[DFT (r2SCAN)] LiAl(CN2)2 (C2/m): electronic permittivity = 3.44, lowest optical vibration at Γ = 192 cm⁻¹, highest vibration at Γ, with the longitudinal shift = 2310 cm⁻¹